Computed values

- (103)-oriented tetragonal AcHg2O surface [P4/nmm, #129]: DFT-r2SCAN surface energy σ 0.59 J m⁻²